First-principles data

formula & space group & method & cell volume (Z = 4) [Å³] \\
\hline
Cu2S & P43212 & GGA-PBEsol & 169.2 \\